{"compound": "Sr2Ni(BO3)2", "space_group": "C2/m", "method": "r2SCAN+U", "50 K vibrational entropy [J/(mol K)]": 11, "100 K vibrational entropy [J/(mol K)]": 50, "200 K vibrational entropy [J/(mol K)]": 133, "298 K vibrational entropy [J/(mol K)]": 201, "600 K vibrational entropy [J/(mol K)]": 352, "1000 K vibrational entropy [J/(mol K)]": 480}
{"compound": "La3Sn7", "space_group": "#65", "method": "r²SCAN", "50 K vibrational entropy [J/(mol K)]": 92, "100 K vibrational entropy [J/(mol K)]": 219, "200 K vibrational entropy [J/(mol K)]": 377, "298 K vibrational entropy [J/(mol K)]": 474, "600 K vibrational entropy [J/(mol K)]": 647, "1000 K vibrational entropy [J/(mol K)]": 774}
{"compound": "BaAu2GeS4", "space_group": "#23", "method": "r2SCAN+rVV10", "50 K vibrational entropy [J/(mol K)]": 60.0, "100 K vibrational entropy [J/(mol K)]": 128.0, "200 K vibrational entropy [J/(mol K)]": 228.8, "298 K vibrational entropy [J/(mol K)]": 299.2, "600 K vibrational entropy [J/(mol K)]": 432.0, "1000 K vibrational entropy [J/(mol K)]": 532.8}
{"compound": "cuspidine (Ca4Si2O7F2)", "method": "r²SCAN", "50 K vibrational entropy [J/(mol K)]": 14, "100 K vibrational entropy [J/(mol K)]": 64, "200 K vibrational entropy [J/(mol K)]": 184, "298 K vibrational entropy [J/(mol K)]": 285, "600 K vibrational entropy [J/(mol K)]": 502, "1000 K vibrational entropy [J/(mol K)]": 682}
{"compound": "Sr2MgSbAs", "space_group": "Cmc21", "method": "r2SCAN+rVV10", "50 K vibrational entropy [J/(mol K)]": 25.5, "100 K vibrational entropy [J/(mol K)]": 75.0, "200 K vibrational entropy [J/(mol K)]": 147.0, "298 K vibrational entropy [J/(mol K)]": 193.5, "600 K vibrational entropy [J/(mol K)]": 279.0, "1000 K vibrational entropy [J/(mol K)]": 342.5}
{"compound": "Cs2KCoF6", "space_group": "#71", "method": "r2SCAN+U", "50 K vibrational entropy [J/(mol K)]": 49, "100 K vibrational entropy [J/(mol K)]": 128, "200 K vibrational entropy [J/(mol K)]": 251, "298 K vibrational entropy [J/(mol K)]": 337, "600 K vibrational entropy [J/(mol K)]": 502, "1000 K vibrational entropy [J/(mol K)]": 627}
{"compound": "tetragonal LiYbF4", "method": "r²SCAN", "50 K vibrational entropy [J/(mol K)]": 9.0, "100 K vibrational entropy [J/(mol K)]": 33.0, "200 K vibrational entropy [J/(mol K)]": 88.2, "298 K vibrational entropy [J/(mol K)]": 133.8, "600 K vibrational entropy [J/(mol K)]": 228.6, "1000 K vibrational entropy [J/(mol K)]": 303.0}
{"compound": "Cs5TlCl6", "space_group": "#12", "method": "r2SCAN+rVV10", "50 K vibrational entropy [J/(mol K)]": 160, "100 K vibrational entropy [J/(mol K)]": 320, "200 K vibrational entropy [J/(mol K)]": 514, "298 K vibrational entropy [J/(mol K)]": 631, "600 K vibrational entropy [J/(mol K)]": 839, "1000 K vibrational entropy [J/(mol K)]": 991}
{"compound": "FrK4H5", "space_group": "#12", "method": "r2SCAN+rVV10", "50 K vibrational entropy [J/(mol K)]": 55, "100 K vibrational entropy [J/(mol K)]": 122, "200 K vibrational entropy [J/(mol K)]": 214, "298 K vibrational entropy [J/(mol K)]": 283, "600 K vibrational entropy [J/(mol K)]": 431, "1000 K vibrational entropy [J/(mol K)]": 552}
{"compound": "Y3NS3", "space_group": "Pnma", "method": "r²SCAN", "50 K vibrational entropy [J/(mol K)]": 14.0, "100 K vibrational entropy [J/(mol K)]": 54.6, "200 K vibrational entropy [J/(mol K)]": 133.0, "298 K vibrational entropy [J/(mol K)]": 191.1, "600 K vibrational entropy [J/(mol K)]": 305.2, "1000 K vibrational entropy [J/(mol K)]": 392.7}
{"compound": "Cu7Ag", "space_group": "Fm-3m", "method": "r²SCAN", "50 K vibrational entropy [J/(mol K)]": 22.4, "100 K vibrational entropy [J/(mol K)]": 88.0, "200 K vibrational entropy [J/(mol K)]": 197.6, "298 K vibrational entropy [J/(mol K)]": 271.2, "600 K vibrational entropy [J/(mol K)]": 407.2, "1000 K vibrational entropy [J/(mol K)]": 508.0}
{"compound": "FeBO3", "space_group": "Pnma", "method": "r2SCAN+U", "50 K vibrational entropy [J/(mol K)]": 1.5, "100 K vibrational entropy [J/(mol K)]": 11.0, "200 K vibrational entropy [J/(mol K)]": 39.5, "298 K vibrational entropy [J/(mol K)]": 67.0, "600 K vibrational entropy [J/(mol K)]": 132.0, "1000 K vibrational entropy [J/(mol K)]": 189.0}
{"compound": "Sr2PdScO6", "space_group": "#14", "method": "r²SCAN", "50 K vibrational entropy [J/(mol K)]": 15, "100 K vibrational entropy [J/(mol K)]": 60, "200 K vibrational entropy [J/(mol K)]": 151, "298 K vibrational entropy [J/(mol K)]": 226, "600 K vibrational entropy [J/(mol K)]": 381, "1000 K vibrational entropy [J/(mol K)]": 504}
{"compound": "Ca4DyO(BO3)3", "space_group": "#8", "method": "r²SCAN", "50 K vibrational entropy [J/(mol K)]": 23, "100 K vibrational entropy [J/(mol K)]": 81, "200 K vibrational entropy [J/(mol K)]": 214, "298 K vibrational entropy [J/(mol K)]": 324, "600 K vibrational entropy [J/(mol K)]": 572, "1000 K vibrational entropy [J/(mol K)]": 781}
{"compound": "TbAsSe", "space_group": "#62", "method": "r²SCAN", "50 K vibrational entropy [J/(mol K)]": 11.7, "100 K vibrational entropy [J/(mol K)]": 40.2, "200 K vibrational entropy [J/(mol K)]": 83.7, "298 K vibrational entropy [J/(mol K)]": 111.9, "600 K vibrational entropy [J/(mol K)]": 163.2, "1000 K vibrational entropy [J/(mol K)]": 201.3}
{"compound": "NiAs-type PtSn", "method": "r²SCAN", "50 K vibrational entropy [J/(mol K)]": 12.6, "100 K vibrational entropy [J/(mol K)]": 34.4, "200 K vibrational entropy [J/(mol K)]": 64.6, "298 K vibrational entropy [J/(mol K)]": 83.8, "600 K vibrational entropy [J/(mol K)]": 118.0, "1000 K vibrational entropy [J/(mol K)]": 143.4}
{"compound": "TmTaO4", "space_group": "P2/c", "method": "r²SCAN", "50 K vibrational entropy [J/(mol K)]": 8.4, "100 K vibrational entropy [J/(mol K)]": 31.8, "200 K vibrational entropy [J/(mol K)]": 79.8, "298 K vibrational entropy [J/(mol K)]": 120.0, "600 K vibrational entropy [J/(mol K)]": 209.4, "1000 K vibrational entropy [J/(mol K)]": 282.0}
{"compound": "Ag2GeTe2Se", "space_group": "#36", "method": "r2SCAN+rVV10", "50 K vibrational entropy [J/(mol K)]": 65.4, "100 K vibrational entropy [J/(mol K)]": 132.6, "200 K vibrational entropy [J/(mol K)]": 222.6, "298 K vibrational entropy [J/(mol K)]": 279.6, "600 K vibrational entropy [J/(mol K)]": 382.8, "1000 K vibrational entropy [J/(mol K)]": 458.4}
{"compound": "BiN2F5", "space_group": "#71", "method": "r2SCAN+rVV10", "50 K vibrational entropy [J/(mol K)]": 49.6, "100 K vibrational entropy [J/(mol K)]": 113.6, "200 K vibrational entropy [J/(mol K)]": 205.6, "298 K vibrational entropy [J/(mol K)]": 269.6, "600 K vibrational entropy [J/(mol K)]": 393.6, "1000 K vibrational entropy [J/(mol K)]": 489.6}
{"compound": "ZrPtGe", "space_group": "#216", "method": "r²SCAN", "50 K vibrational entropy [J/(mol K)]": 8.7, "100 K vibrational entropy [J/(mol K)]": 32.1, "200 K vibrational entropy [J/(mol K)]": 72.6, "298 K vibrational entropy [J/(mol K)]": 99.9, "600 K vibrational entropy [J/(mol K)]": 150.9, "1000 K vibrational entropy [J/(mol K)]": 188.7}
{"compound": "YRh4B4", "space_group": "P42/nmc", "method": "r²SCAN", "50 K vibrational entropy [J/(mol K)]": 15.3, "100 K vibrational entropy [J/(mol K)]": 60.3, "200 K vibrational entropy [J/(mol K)]": 146.7, "298 K vibrational entropy [J/(mol K)]": 215.1, "600 K vibrational entropy [J/(mol K)]": 356.4, "1000 K vibrational entropy [J/(mol K)]": 467.1}
{"compound": "beta-GeSe2", "method": "r2SCAN+rVV10", "50 K vibrational entropy [J/(mol K)]": 21.9, "100 K vibrational entropy [J/(mol K)]": 48.6, "200 K vibrational entropy [J/(mol K)]": 88.5, "298 K vibrational entropy [J/(mol K)]": 115.5, "600 K vibrational entropy [J/(mol K)]": 166.2, "1000 K vibrational entropy [J/(mol K)]": 204.0, "measured": "GeSe2 (phase not stated): standard entropy 112.5 J/(mol K) (298 K)"}
{"compound": "ordered ZnTe0.75Se0.25", "space_group": "#215", "method": "r2SCAN+rVV10", "50 K vibrational entropy [J/(mol K)]": 12.2, "100 K vibrational entropy [J/(mol K)]": 31.6, "200 K vibrational entropy [J/(mol K)]": 60.4, "298 K vibrational entropy [J/(mol K)]": 79.2, "600 K vibrational entropy [J/(mol K)]": 113.2, "1000 K vibrational entropy [J/(mol K)]": 138.6}
{"compound": "HgZnSe2", "space_group": "Pmn21", "method": "r2SCAN+rVV10", "50 K vibrational entropy [J/(mol K)]": 39.6, "100 K vibrational entropy [J/(mol K)]": 80.4, "200 K vibrational entropy [J/(mol K)]": 138.4, "298 K vibrational entropy [J/(mol K)]": 176.0, "600 K vibrational entropy [J/(mol K)]": 244.4, "1000 K vibrational entropy [J/(mol K)]": 294.8}